{"compound": "Mn2FeSn", "space_group": "F-43m", "method": "DFT (PBEsol)", "remark": "doubtful", "C12 [GPa]": 126.2, "C44 [GPa]": 127.4, "highest spin moment of any atom [μB]": 2.835, "Poisson's ratio (Hill)": 0.273, "polycrystalline P-wave velocity [km/s]": 5.407, "transverse elastic wave velocity in the polycrystal [km/s]": 3.020}